Computed values

YGa₂Sb (space group P4/mmm) by r2SCAN => lightness (L*) 88, a* value -1, CIELAB yellow-blue coordinate b* 3, C* 3
Sr₂Pt₇Al₁₂ (space group P6̄) by r2SCAN => lightness (L*) 78, a* value 1, CIELAB yellow-blue coordinate b* 8, C* 8
LaPtIn (112̄1) (space group P6̄2m), terminated by a half-occupied layer of PtIn, with 2 Pt beneath by r2SCAN => work function 3.65 eV
Sr2Cu3O5 (space group Cmmm), at 300 K by r2SCAN => median mean free path of heat carriers 23 nm, κ-weighted median phonon speed 3.2 km s⁻¹, thermal-conductivity-weighted median phonon lifetime 6.0 ps
1L-ZrNBr/1L-SnS by r²SCAN+rVV10 with HSE06 band edges => conduction-band offset (top layer minus the bottom layer) -1.49 eV
melt-quenched amorphous ZrO₂-La₂O₃-HfO₂ (23.5 mol% HfO₂ and 17.6 mol% La₂O₃, balance ZrO₂) by r²SCAN+rVV10 (remark: a learned potential made the glass) => electronic dielectric constant 4.49, total static dielectric constant 25.9
WO2F2 (space group Cc) by r²SCAN+rVV10 => m*_DOS,h 5.3 m_e, hole effective density of states (Nv) at 300 K 3.1e+20 cm⁻³, energy spacing of the two uppermost valence bands 0.89 eV
Ca₇Pt₂Ag₂ (space group Imm2) by r2SCAN => g(E_F) 0.49 per eV per atom
Ba2Ir3 (space group Cmce) by r2SCAN => average Bader charge of Ba 1.20 e, average Bader charge of Ir -0.80 e
anatase TiO2 (space group I41/amd), +2.25% shear strain between [001] and [100] by optB88-vdW => m_h* (harmonic average over directions) 1.474 m_e, E(ε) − E(0) 0.864 meV atom⁻¹, shear stress τ 1.061 GPa [observed: unstrained TiO2 (anatase, I41/amd): hole mass = 0.8 m_e]
BaY₂Si₃O₁₀ (space group P2₁/m) by r2SCAN => rms displacement of Si along the a axis at 298 K 0.068 Å, rms displacement of Si along the b axis at 298 K 0.074 Å, rms displacement of Si along c at 298 K 0.067 Å, rms displacement of O along the a axis at 298 K 0.092 Å, rms displacement of O along the b axis at 298 K 0.097 Å, rms displacement of O along c at 298 K 0.093 Å
Na₃PO₄ (space group Pmn2₁) by r2SCAN => volume 13.6 Å³/atom
Mo₂P₃ (space group P6̄m2), +0.75% (0001) biaxial strain by HSE06 => volume 15.4 Å³/atom
YNiSi (space group P-6m2) by PBEsol => mass density 5.627 g/cm³, mean NN distance 2.543 Å, lattice parameter along the a axis 4.038 Å, c 3.671 Å, avg. NN distance at the Ni site (3 neighbors) 2.331 Å
Sc₂S₃ (space group Fddd) by the study of doping limits (r²SCAN, against HSE06's band edges) => p-type pinning energy relative to the VBM 0.67 eV, n-type Fermi-level pinning position below the conduction band edge -0.73 eV, lower of the n-type and p-type doping limits -0.73 eV
GdI₄ (space group C2/m) by r²SCAN+rVV10 => volume 50.8 Å³/atom
La5O2NS4 (space group C2/m), La vacancy, site 4i at 0.27 0 0.21, in the growth that favours it most by r²SCAN with HSE06 band edges (remark: further charges may be stable) => defect formation energy of the +1 charge state for E_F at the valence band edge 5.52 eV, defect formation energy of the -1 charge state for E_F at the valence band edge 6.36 eV, defect formation energy of the -3 charge state for E_F at the valence band edge 7.35 eV
C₁₈H₁₅NO₃ (space group P1̄) by r²SCAN+rVV10 shifted to the HSE06 gap => index of refraction at 27° to the a-axis for a wavelength of 589 nm 1.56, n (λ = 589 nm, E at 20° to b) 2.00, refractive index at 589 nm at 43° to the c axis 2.15
La(OH)Se (space group P2₁/m) by r2SCAN => minimum oxygen–hydrogen bond distance d_min 0.97 Å, minimum lanthanum–oxygen bond distance d_min 2.49 Å, minimum hydrogen–selenium bond distance d_min 3.00 Å
SrNb2V2O11 (space group Cm), O vacancy, site 4b at 0.47 0.26 0.74 by HSE06 (remark: further charges may be stable; By its imaginary polar vibration the perfect crystal would distort at 0 K, and these numbers are for the undistorted form) => (+/2+) defect level above the top of the valence band 3.12 eV, (+/2+) defect level below the bottom of the conduction band 0.58 eV
ScAg3Au12 (space group P4/mmm) by r2SCAN => plasma energy ħω_p 5.79 eV, Fermi velocity v_F (rms) 8.08 ×10⁵ m/s, product of electrical resistivity ρ and carrier mean free path λ 12.5 ×10⁻¹⁶ Ω m², minimum plasma frequency 5.02 eV, ω_p,max 6.14 eV, ρλ along the most favorable axis 11.5 ×10⁻¹⁶ Ω m²
SiP (space group C2/m), +3% uniaxial strain along [010], other dimensions held by r²SCAN+D3(BJ) => E(ε) − E(0) 9.602 meV atom⁻¹, uniaxial tensile stress (negative in compression) 4.868 GPa
YbMg₂Bi₂ (space group P3̄m1) by r²SCAN + spin-orbit coupling (remark: The undoped crystal's own electrons and holes change the coefficient by 10 μV/K or more up to 10²¹ per cm³ at 300 K, up to 10²¹ at 600 K and up to 10²¹ at 900 K, and the second set's often at heavier doping and lower temperature too. Those values, of which some even have their sign reversed, hang on the overlap, and on giving electrons and holes the same relaxation time. r2SCAN can close a real gap; The holes are so heavy that they may hop rather than move in bands, which the calculation assumes) => thermoelectric power of the undoped crystal at 300 K -65 uV/K, thermoelectric power of the undoped crystal at 600 K -86 uV/K, thermoelectric power of the undoped crystal at 900 K -93 uV/K
Pt6Ni5P (space group Immm), (001) surface, 11.5 Å film by PBEsol => DOS within ~0.2 eV of E_F 1.332 states/eV per atom, near-E_F spin polarization -39.22 %, largest local magnetic moment (spin contribution) 0.763 μ_B
Ta₂Ni₃Ge (space group P6₃/mmc) by r2SCAN => absorption cross section per particle volume (C_abs/V) for a small sphere immersed in water, 400 to 700 nm 13 μm²/μm³, absorption cross section per particle volume (C_abs/V) for a small sphere immersed in water, 700 to 1350 nm 3.9 μm²/μm³
CaCo₂SiP (space group I4mm) by PBEsol (remark: without LO-TO splitting) => highest optical phonon frequency at Γ 394 cm⁻¹
Mg2HfZrN4 (space group P2/m) by PBEsol => ΔH_f -1.52 eV/atom
La₂PtAu (space group Amm2) by r2SCAN => unscreened Drude plasma energy 4.78 eV, lowest principal unscreened plasma frequency 4.57 eV, lowest bulk plasmon energy 12.01 eV, LSPR quality factor −ε′/ε″ (λ = 633 nm) 0.42, solar absorptance of an opaque sample 43 %, T_vis of a 10 nm film 45 %
La₂Pd₆Ge₃ (space group P6̄2m) by r2SCAN => position of the reflectivity dip 580 nm, reflectance at the dip minimum 52 %
single-layer SnS₂ supported on Cd(0001) by r²SCAN+rVV10 with HSE06 band edges (remark: this method failed a lab check: a barrier's change between two contacts, against spectra) => n-type barrier height 0.120 eV, p-type barrier height 2.34 eV
Cu₃Sn (space group P6₃/mmc), dilute Ta impurity by r2SCAN (remark: it replaces Cu) => solution energy at the solubility limit 1.23 eV, change in volume on solute incorporation 9.0 Å³ per solute atom
MgTaMoO₆ (space group P4₂nm) by r²SCAN+U (remark: without LO-TO splitting) => highest optical phonon frequency at Γ 866 cm⁻¹